Calculated properties

[r2SCAN+D3(BJ)] C₆H₁₀INO₂ (space group P1̄): CBM effective mass = 3.34 mₑ
[DFT (r2SCAN)] Si₃As₄ (space group P4̄3m): bulk elastic modulus = 66 GPa
[PET-MAD-S 1.6 (machine-learned potential)] HfTaS₂Te₂ (space group P3m1), V_Hf⁰ defect, vs. pure elements, 24 atoms/cell (remark: doubtful: it includes the strain energy of another functional's geometry): E_f = 4.53 eV
[WC] yttrium lutetium nitride YLuN₂ (space group P3̄m1), biaxial ε∥ = +2.4%, (0001) plane: E(ε) − E(0) = 18.98 meV per atom, mean biaxial stress (tension positive) = 8.862 GPa
[r2SCAN+U] K₂Fe(SO₄)₂·6H₂O Tutton salt: Vzz at the K nucleus = -0.79 ×10²¹ V/m², asymmetry parameter of the electric field gradient at K = 0.86, abs(CQ) for K = 1.15 MHz, max. NQR freq. (K) = 0.642 MHz, Vzz at the Fe nucleus = 16.7 ×10²¹ V/m², asymmetry parameter of the electric field gradient at Fe = 0.22
[DFT (r2SCAN)] hafnium nickel palladium arsenide Hf₃NiPd₃As₄ (space group Pm): Vzz at the Ni nucleus = -2.25 ×10²¹ V/m², asymmetry parameter of the electric field gradient at Ni = 0.46, abs(CQ) for Ni = 8.81 MHz, max. NQR freq. (Ni) = 4.56 MHz
[r2SCAN+SOC] TiFeSn intermetallic (space group Pnma): Ti orbital magnetic moment (spin quantization axis along b) = -0.010 μ_B
[r2SCAN+rVV10] Y₅Ge₄Se₁₄ (space group C2/m): average volume per atom = 27.6 Å^3/atom
[r2SCAN+rVV10 with HSE06 band edges] CdS (space group P63mc), O on S's site, site 2a at 0 0 0.13, in the growth that favours it most: energy of formation for net charge +2 with the electron chemical potential at the VBM = 1.20 eV, energy of formation for net charge 0 with the electron chemical potential at the VBM = 0.50 eV, energy of formation for net charge -1 with the electron chemical potential at the VBM = 3.42 eV
[SevenNet-l3i5+D3(BJ) (machine-learned potential)] BiSbOS₂ (space group P4/nmm), ε_biax = +3% in the (001) plane, all other strains zero: lowest Γ-point phonon frequency excluding acoustic modes (imaginary reported as negative) = -128.8 cm^-1
[r2SCAN+rVV10] cesium silver oxide CsAgO (space group I4/mmm): energy separation between the two highest valence bands = 0.43 eV
[DFT (r2SCAN)] Zr₂Pd₂Cu₂InGa (space group P4̄m2): CIE L* = 71, a* = 6, CIELAB b* (+ yellow, − blue) = 0.00, colour coordinate C* (CIELAB) = 6
[DFT (r2SCAN)] Ba₆Ag₂In intermetallic (space group Immm): saturation magnetic polarisation Js = 0.003 T, spin polarisation at the Fermi level = -18 %
[DFT (r2SCAN)] tantalum vanadium silicide Ta₂V₃Si (space group P6₃/mmc): elastic shear modulus = 76.1 GPa, Young's modulus = 203 GPa, ν = 0.34, crystallographic density Dx = 10.3 g cm⁻³, hydrostatic bulk modulus = 205 GPa, universal elastic anisotropy (AU) = 0.30
[r2SCAN+SOC] niobium phosphide NbP₂ (space group C2/m) (remark: The undoped crystal's own electrons and holes change the coefficient by 10 μV/K or more up to 10²⁰ per cm³ at 300 K, up to 10²¹ at 600 K and up to 10²¹ at 900 K, and the second set's often at heavier doping and lower temperature too. Those values, of which some even have their sign reversed, hang on the overlap, and on giving electrons and holes the same relaxation time. r2SCAN can close a real gap. HSE06 gives these bands no gap): thermoelectric power of the undoped crystal at room temperature = 26 μV/K, thermoelectric power of the undoped crystal at 600 K = 14 μV/K, thermoelectric power of the undoped crystal at 900 K = -3 μV/K
[r2SCAN+rVV10] Ba2CrS3 (space group Pnma), at 300 K: phonon frequency below which 50% of the heat is carried = 40 cm^-1, phonon frequency below which 90% of the heat is carried = 113 cm^-1
[DFT (r2SCAN)] Sr₄PdPt₂ intermetallic (space group Cm): minimum palladium–platinum bond distance d_min = 2.89 Å, Pt–Pt nearest-neighbor distance = 2.91 Å, minimum strontium–platinum bond distance d_min = 3.05 Å, minimum strontium–palladium bond distance d_min = 3.09 Å
[DFT (r2SCAN)] Ni6ZnP (space group R-3m): CIE L* = 78, a* = 0.00, CIELAB b* (+ yellow, − blue) = 2, colour coordinate C* (CIELAB) = 2
[hybrid DFT (HSE06)] scandium silver aluminum germanide Sc₃AgAl₃Ge₂ (space group P6̄2m), (101̄0)-oriented surface, thickness t = 17.5 Å (remark: doubtful: it includes the strain energy of another functional's geometry): surface energy γ = 1.15 J m⁻²
[PET-OMat-S (machine-learned potential)] tantalum niobium cobalt silicide TaNbCoSi₂ (space group Imm2): average volume per atom = 14.2 Å^3/atom
[DFT (r2SCAN)] Mg₅Pt₄Zn₄ intermetallic (space group I4/m): elastic constant C11 = 124 GPa, elastic constant C12 = 88.2 GPa, elastic constant C13 = 85.6 GPa, elastic constant C33 = 120 GPa, elastic constant C44 = 38.9 GPa, elastic constant C66 = 33.5 GPa
[DFT (r2SCAN)] barium copper germanide BaCuGe₂ (space group Cmcm): elastic constant C11 = 79.6 GPa, elastic constant C12 = 41.2 GPa, elastic constant C13 = 42.5 GPa, elastic constant C22 = 95.6 GPa, elastic constant C23 = 47.2 GPa, elastic constant C33 = 109 GPa
[r2SCAN+rVV10] B₂As (space group Fddd): crystallographic density Dx = 4.19 g cm⁻³, formation energy with respect to competing phases = 17 meV per atom, cohesion energy = 5.37 eV atom⁻¹
[DFT (r2SCAN)] zirconium zinc nitride Zr₃Zn₃N (space group Fd3̄m): CIE L* = 75, a* = -2, CIELAB b* (+ yellow, − blue) = 13, colour coordinate C* (CIELAB) = 13